Simulation summary

crystal  space group  functional  result
Ba4N12Te  R-3  r2SCAN meta-GGA  electrons per atom (filled shells, Ba 5p) 6.0; band centre from the Fermi level (filled shells, Ba 5p) -14.11 eV; electrons per atom (filled shells, N 2p) 3.3; band centre from the Fermi level (filled shells, N 2p) -7.33 eV; electrons per atom (filled shells, Te 5s) 1.9; band centre from the Fermi level (filled shells, Te 5s) -10.68 eV
Gd3Mg3Hg2Zn  P-62m  r2SCAN meta-GGA  electrons per atom (filled shells, Gd 5d) 2.6; band centre from the Fermi level (filled shells, Gd 5d) -1.66 eV; electrons per atom (filled shells, Gd 4f) 7.0; band centre from the Fermi level (filled shells, Gd 4f) -5.81 eV; electrons per atom (filled shells, Hg 5d) 9.8; band centre from the Fermi level (filled shells, Hg 5d) -7.81 eV
Y6RuIr5  Immm  r2SCAN meta-GGA  electrons per atom (filled shells, Y 4d) 2.1; band centre from the Fermi level (filled shells, Y 4d) -2.62 eV; electrons per atom (filled shells, Ru 4d) 7.5; band centre from the Fermi level (filled shells, Ru 4d) -1.64 eV; electrons per atom (filled shells, Ir 5d) 8.1; band centre from the Fermi level (filled shells, Ir 5d) -2.48 eV
Tl₂InUS₄  P2/m  r2SCAN+rVV10  electrons per atom (filled shells, Tl 6s) 1.9; band centre from the Fermi level (filled shells, Tl 6s) -5.68 eV; electrons per atom (filled shells, Tl 6p) 0.9; electrons per atom (filled shells, In 5s) 1.0; band centre from the Fermi level (filled shells, In 5s) -6.60 eV; electrons per atom (filled shells, In 5p) 1.4